Q: What does r²SCAN give for Cr4FeCoAl6 (space group Amm2) (on the lattice of FeRu4CoAl6) (remark: doubtful)?
A: The calculated band-gap energy is 0.00 eV.

Task: estimate the r2SCAN + SOC result for Ba₅OSb₂Se (space group P4/mmm) (remark: The undoped crystal's own electrons and holes change the coefficient by 10 μV/K or more up to 10¹⁸ per cm³ at 900 K, and the second set's often at heavier doping and lower temperature too. Those values hang on the gap, and on giving electrons and holes the same relaxation time. r2SCAN usually makes a gap too narrow).
Answer: Seebeck coefficient along a at zero doping and T = 600 K 11 μV/K, Seebeck coefficient along a at zero doping and T = 900 K -14 μV/K, thermoelectric power of the undoped crystal parallel to the c axis at 600 K -529 μV/K and thermoelectric power of the undoped crystal parallel to the c axis at 900 K -300 μV/K

Q: What does PBEsol+DMFT give for HfCrNb2C4 (space group C2/m)?
A: The maximum long-time d-shell magnetic moment in the paramagnetic phase is 1.472 μB and the maximum equal-time d-shell moment is 2.321 μB.

Q: What does r²SCAN give for AlInSr (space group Ima2)?
A: The Sr-4d N(EF) per eV per Sr atom is 0.20, the In-5s N(EF) per eV per In atom is 0.031, the In-5p N(EF) per eV per In atom is 0.15 and the Al-3p N(EF) per eV per Al atom is 0.18.

Q: What does BEEF-vdW give for the neutral point defect v_S (site 2 of 3) in S₆TiZr₂ (space group P-3m1) (cell size N_atoms = 36) (remark: doubtful: the moment doesn't fit the electron count, so bands are partly filled on this k-mesh)?
A: The net spin magnetic moment per cell is 1.772 μB and the maximum local spin moment is 0.230 μB.

Q: What does HSE give for C₁₇H₁₄Cl₂O₄ (space group P-1)?
A: The calculated direct gap Eg^dir is 5.04 eV and the calculated band gap in the presence of spin-orbit coupling is 5.00 eV.

Q: What does PET-OMat-S (machine-learned potential) give for UCo2Ni2Sn (space group Imm2) (+2.4% biaxial strain in the (100) plane)?
A: The total energy per atom referenced to zero strain is 11.15 meV/atom and the average in-plane normal stress (+ tensile, − compressive) is 5.139 GPa.

Task: estimate the r2SCAN+U result for C₁₆H₁₂K₂N₄O₂₂U (space group P-1).
Answer: enthalpy of formation -1.07 eV per atom

Task: estimate the r²SCAN result for Ca₄InSi₃ (space group Pmm2).
Answer: Im ε_inter at ħω = 3 eV 14 and Im ε_inter at ħω = 5 eV 6.7

Q: What does r²SCAN give for Ba2YAg5S6 (space group C2/m)?
A: The bulk modulus B is 58 GPa.

Q: What does r²SCAN give for BaAuAl (space group P213)?
A: The reflectivity for light of wavelength 450 nm is 53 %, the reflectivity for light of wavelength 550 nm is 52 %, the reflectivity for light of wavelength 633 nm is 52 % and the reflectivity for light of wavelength 650 nm is 53 %.

Task: estimate the HSE06 + SOC result for holes in Cu₃PSe₄ (space group I-42m).
Answer: thermopower S with 1e+18 carriers/cm³ at 300 K 502 μV/K, thermopower S with 1e+19 carriers/cm³ at 300 K 311 μV/K, thermopower S with 1e+20 carriers/cm³ at 300 K 146 μV/K and thermopower S with 1e+21 carriers/cm³ at 300 K 55 μV/K

Q: What does v2-sregTM give for rhombohedral perovskite CuLaO₃?
A: The density of states within about 0.2 eV of the Fermi energy is 0.261 states/eV per atom.

Task: estimate the GGA-PBEsol result for a (001)-oriented surface of B₂MoTc₂ (space group C2/m).
Answer: work function 4.77 eV

Q: What does r2SCAN+rVV10 give for Ag₃KTe₂ (space group C2/m)?
A: The magnetization M is 0.00 μB/atom.

Task: estimate the r²SCAN result for NaInTa(PO4)3 (space group R3c).
Answer: EFG tensor eigenvalue Vzz for P -3.75 ×10²¹ V/m² and P quadrupolar asymmetry parameter ηQ 0.63